First-principles data

crystal; space group; method; softest optical mode frequency at q = 0 (negative if unstable) [cm⁻¹]
Hf2ZrTiN2; Amm2, orthorhombic; PET-MAD-S 1.6 (machine-learned potential); 42.20
PbInFeF6; P3m1, trigonal; PBEsol; -67.27